{"compound": "PbTi2O6", "space_group": "Pbcn", "method": "HSE", "unit cell volume [Å³]": 400.3, "number of formula units Z": 4}
{"compound": "AgCuGa2O4", "space_group": "P-6m2", "method": "PET-OMat-S (machine-learned potential)", "unit cell volume (8 atoms) [Å³]": 95.60, "volume per atom [Å³]": 11.95}
{"compound": "Co4NbTaB4", "space_group": "Cmmm", "method": "HSE", "unit cell volume [Å³]": 188.1, "number of formula units Z": 2, "volume per atom [Å³]": 9.404}
{"compound": "SnGeSi6", "space_group": "P-42m", "method": "PET-OMat-S (machine-learned potential)", "unit cell volume [Å³]": 179.7, "number of atoms in the cell": 8}
{"compound": "NdTl3S3", "space_group": "P21/m", "method": "r2SCAN+rVV10", "unit cell volume (14 atoms) [Å³]": 418.7}
{"compound": "V2TiScP2", "space_group": "I4mm", "method": "r2SCAN+SOC", "unit cell volume (12 atoms) [Å³]": 173.2}
{"compound": "In2Rb2As2O", "space_group": "C2/m", "method": "GGA-PBEsol", "unit cell volume (14 atoms) [Å³]": 378.8}
{"compound": "K4PbCTe", "space_group": "R3m", "method": "PBE+D3(BJ)", "unit cell volume (hexagonal axes, Z = 3) [Å³]": 843.9}
{"compound": "BaMg2S3", "space_group": "P-3m1", "method": "DFT-LDA", "unit cell volume [Å³]": 126.2, "number of atoms in the cell": 6, "volume per atom [Å³]": 21.04}
{"compound": "CoFe4Te4", "space_group": "I4", "method": "r²SCAN", "unit cell volume [Å³]": 363.8, "number of atoms in the cell": 18}
{"compound": "Al2FeMo3", "space_group": "P4mm", "method": "GGA-PBEsol", "unit cell volume [Å³]": 85.11, "number of atoms in the cell": 6}
{"compound": "NaTlF4", "space_group": "R-3m", "method": "PET-MAD-S 1.6 (machine-learned potential)", "unit cell volume (hexagonal axes) [Å³]": 241.8, "number of formula units Z": 3}
{"compound": "Al8Cu4Ca", "space_group": "I4/mmm", "method": "r2SCAN+rVV10", "unit cell volume [Å³]": 390.0, "number of formula units Z": 2}
{"compound": "ZrTi2O6", "space_group": "C2", "method": "GGA-PBEsol", "unit cell volume (18 atoms) [Å³]": 378.8}
{"compound": "NbTaLiNaO6", "space_group": "Cm", "method": "GGA-PBE", "unit cell volume [Å³]": 316.2, "number of formula units Z": 2}
{"compound": "SiO2", "space_group": "P213", "method": "SevenNet-l3i5+D3(BJ) (machine-learned potential)", "unit cell volume (24 atoms) [Å³]": 350.4}